According to r2SCAN+rVV10 and r2SCAN, In2S3 [#36] has a largest longitudinal e of 0.31 C/m², a size of hydrostatic d of 1.4 pC/N, a largest thickness coupling k2 of 0.9 %, a largest shear thickness coupling k2 of 3.5 %, a largest clamped film e31f of 0.47 C/m² and a largest harvesting figure of 1.9 GPa.